BaPdInSn2 in I4mm / r²SCAN / colour CIELAB (L*) 77 / colour CIELAB (a*) 0.00 / colour CIELAB (b*) 2 / colour CIELAB (C*) 2
CaAcZn2 in Fm-3m / r²SCAN / bulk modulus 41 GPa
Sr4GaSi3 in Pmm2 / r²SCAN / phonon-limited resistivity at 300 K 44 μΩ cm
Hf3Zr4Fe2 in P-1 / r²SCAN / volume 20 Å³/atom